Computed values

crystal  space group  method  remark  result
ordered Mg0.5Cd0.5S  P-4m2  r2SCAN meta-GGA  signs depend on the cell's orientation  second-order NLO tensor element d31 -6.34 pm/V
chalcopyrite Ga0.5Al0.5As  -  r2SCAN meta-GGA  signs depend on the cell's orientation  second-order NLO tensor element d14 54.0 pm/V
Sr3Ga3Ge2SbO14  P321  r2SCAN meta-GGA  signs depend on the cell's orientation  second-order NLO tensor element d11 -1.20 pm/V
ferroelectric LiTaO3  R3c  r2SCAN meta-GGA  signs depend on the cell's orientation  second-order NLO tensor element d33 -14.0 pm/V; second-order NLO tensor element d31 -2.47 pm/V; second-order NLO tensor element d22 0.45 pm/V
CuAlTeSe  Cc  r2SCAN meta-GGA  signs depend on the cell's orientation  second-order NLO tensor element d32 17.0 pm/V; second-order NLO tensor element d31 -15.7 pm/V; second-order NLO tensor element d13 -11.3 pm/V; second-order NLO tensor element d12 -5.89 pm/V; second-order NLO tensor element d11 -4.83 pm/V; second-order NLO tensor element d33 1.83 pm/V
ordered Ba0.5Sr0.5Si2O2N2  P1  r2SCAN meta-GGA  signs depend on the cell's orientation  second-order NLO tensor element d12 -0.33 pm/V; second-order NLO tensor element d32 0.32 pm/V; second-order NLO tensor element d14 0.03 pm/V; second-order NLO tensor element d11 -0.02 pm/V
ordered Hf0.5Ti0.5S3  Pm  r2SCAN meta-GGA  signs depend on the cell's orientation  second-order NLO tensor element d33 -32.0 pm/V; second-order NLO tensor element d32 24.2 pm/V; second-order NLO tensor element d31 13.5 pm/V; second-order NLO tensor element d11 -3.12 pm/V; second-order NLO tensor element d13 1.14 pm/V; second-order NLO tensor element d12 -0.87 pm/V
SrBi2O4  I41  r2SCAN meta-GGA  signs depend on the cell's orientation  second-order NLO tensor element d33 4.06 pm/V; second-order NLO tensor element d31 -1.01 pm/V
Ag3TaSe4  P-43m  r2SCAN meta-GGA  signs depend on the cell's orientation  second-order NLO tensor element d14 -3.03 pm/V
Ba2NbO(PO4)2F  P2_1  r2SCAN meta-GGA  signs depend on the cell's orientation  second-order NLO tensor element d22 0.90 pm/V; second-order NLO tensor element d16 -0.54 pm/V; second-order NLO tensor element d23 0.33 pm/V; second-order NLO tensor element d14 0.10 pm/V
Ba2MgAsP  Cmc2_1  r2SCAN meta-GGA  signs depend on the cell's orientation  second-order NLO tensor element d33 28.3 pm/V; second-order NLO tensor element d31 -13.2 pm/V; second-order NLO tensor element d32 -5.93 pm/V
ZnBeS2  I-42d  r2SCAN meta-GGA  signs depend on the cell's orientation  second-order NLO tensor element d14 5.96 pm/V
WMo2Se2S4  P3m1  r2SCAN meta-GGA  signs depend on the cell's orientation  second-order NLO tensor element d22 -13.7 pm/V; second-order NLO tensor element d31 2.45 pm/V; second-order NLO tensor element d33 1.09 pm/V
TeSe2O6  R3  r2SCAN meta-GGA  signs depend on the cell's orientation  second-order NLO tensor element d22 -3.80 pm/V; second-order NLO tensor element d11 3.42 pm/V; second-order NLO tensor element d33 -2.02 pm/V; second-order NLO tensor element d31 -0.36 pm/V
Ga2TeSe2  I4_1md  r2SCAN meta-GGA  signs depend on the cell's orientation  second-order NLO tensor element d33 15.2 pm/V; second-order NLO tensor element d31 -3.85 pm/V
LaYO2(CN2)  P3m1  r2SCAN meta-GGA  signs depend on the cell's orientation  second-order NLO tensor element d33 -1.56 pm/V; second-order NLO tensor element d22 -0.91 pm/V; second-order NLO tensor element d31 -0.57 pm/V
BaYZn3GaO7  P6_3mc  r2SCAN meta-GGA  signs depend on the cell's orientation  second-order NLO tensor element d33 2.06 pm/V; second-order NLO tensor element d31 -0.54 pm/V
BaPdWO6  P312  r2SCAN meta-GGA  signs depend on the cell's orientation  second-order NLO tensor element d22 3.50 pm/V
C24H20BCs  I-42m  r2SCAN meta-GGA  signs depend on the cell's orientation  second-order NLO tensor element d14 0.63 pm/V
Mg2AuInSe4  I-42m  r2SCAN meta-GGA  signs depend on the cell's orientation  second-order NLO tensor element d14 -4.52 pm/V
Ca4Mg3H14  P-62m  r2SCAN meta-GGA  signs depend on the cell's orientation  second-order NLO tensor element d11 -0.67 pm/V
MgBeSn2P4  I-4  r2SCAN meta-GGA  signs depend on the cell's orientation  second-order NLO tensor element d14 42.2 pm/V; second-order NLO tensor element d31 19.5 pm/V